crystal; system; theory; lowest zone-centre optic mode frequency (negative when imaginary) [cm⁻¹]
elpasolite cesium sodium indium chloride; using the Cs2AgInCl6 cell parameters; PET-OMAD-S (machine-learned potential); 23.19